{"formula": "ZnHg2Te3", "sg": "#44", "xc": "mBEEF", "cell volume V (Z = 2) [Å³]": 392.3}
{"formula": "ZrHf3O8", "sg": "#21", "xc": "LAK", "unit cell volume [Å³]": 341.0, "number of formula units Z": 2}
{"formula": "vacancy-ordered double perovskite rubidium hexabromopalladate", "xc": "PET-OMat-S (machine-learned potential)", "volume of the unit cell (Z = 4) [Å³]": 1224}
{"formula": "AlZnBiS4", "sg": "#126", "xc": "r2SCAN+rVV10", "unit cell volume (Z = 4) [Å³]": 597.2}
{"formula": "Y2TcS4", "sg": "Cmc21", "xc": "r2SCAN+rVV10", "cell volume V (28 atoms) [Å³]": 555.0}
{"formula": "wurtzite-kesterite copper zinc tin sulfide", "xc": "r2SCAN+rVV10", "unit-cell volume [Å³]": 313.3, "number of atoms in the cell": 16, "volume per atom [Å³]": 19.58}
{"formula": "palladium", "sg": "#225", "xc": "DFT-r2SCAN", "volume of the unit cell (4 atoms) [Å³]": 59.95}
{"formula": "ordered Mg0.5Cd0.5Se", "sg": "#166", "xc": "PW91", "cell volume V (hexagonal axes) [Å³]": 268.2, "number of atoms in the cell": 12}
{"formula": "AlGa2P3", "sg": "#21", "xc": "DFT-PBEsol", "volume of the conventional unit cell (24 atoms) [Å³]": 485.2}
{"formula": "NaLi3Cr2O8", "sg": "C2/m", "xc": "PET-OMAD-S (machine-learned potential)", "volume of the conventional unit cell [Å³]": 321.3, "number of atoms in the cell": 28, "volume per atom [Å³]": 11.47}
{"formula": "InRh2Ta2", "sg": "#139", "xc": "DFT-r2SCAN", "unit-cell volume [Å³]": 168.7, "number of formula units Z": 2}
{"formula": "NiIr5", "sg": "#123", "xc": "DFT-r2SCAN", "unit cell volume [Å³]": 81.64, "number of formula units Z": 1}
{"formula": "SrSiS3", "sg": "#14", "xc": "r2SCAN+rVV10", "conventional cell volume (20 atoms) [Å³]": 538.0, "volume per atom [Å³]": 26.90}
{"formula": "SrNi2Si2", "sg": "I4/mmm", "xc": "SevenNet-0 (machine-learned potential)", "unit-cell volume (Z = 2) [Å³]": 167.2}
{"formula": "ZnBa2N2", "sg": "#139", "xc": "TPSS", "conventional cell volume (10 atoms) [Å³]": 225.5}
{"formula": "CoIr3Ge4", "sg": "Pm", "xc": "DFT-r2SCAN", "unit-cell volume [Å³]": 120.1, "number of atoms in the cell": 8}
{"formula": "Sr2LiNTe", "sg": "#123", "xc": "PBEsol+D3", "conventional cell volume [Å³]": 113.7, "number of atoms in the cell": 5, "volume per atom [Å³]": 22.74}
{"formula": "Mo4SSe7", "sg": "#6", "xc": "PET-MAD-S 1.6+D3(BJ) (machine-learned potential)", "unit cell volume [Å³]": 244.5, "number of formula units Z": 1, "volume per atom [Å³]": 20.38}
{"formula": "CMo2", "sg": "#164", "xc": "DFT-HSE06", "unit cell volume [Å³]": 36.75, "number of atoms in the cell": 3, "volume per atom [Å³]": 12.25}
{"formula": "Ga2In3As4P", "sg": "#8", "xc": "MACE-MPA-0 (machine-learned potential)", "cell volume [Å³]": 532.9, "number of formula units Z": 2, "volume per atom [Å³]": 26.64}
{"formula": "fcc copper", "xc": "DFT-PBE", "unit cell volume (4 atoms) [Å³]": 47.43}
{"formula": "Bi2AuCuSr4", "sg": "#123", "xc": "optB88-vdW", "unit cell volume [Å³]": 251.2, "number of formula units Z": 1}
{"formula": "CuFe2Ta3", "sg": "#123", "xc": "DFT-r2SCAN", "unit cell volume (Z = 1) [Å³]": 87.45, "volume per atom [Å³]": 14.58}
{"formula": "FeZn2Cu", "sg": "P4/mmm", "xc": "DFT-PBEsol", "unit-cell volume [Å³]": 48.34, "number of atoms in the cell": 4}